When LiMgB₃ (lithium magnesium boride) [R3̄m] is calculated with DFT-r2SCAN, the magnetic moment is 0.00 Bohr magnetons per atom.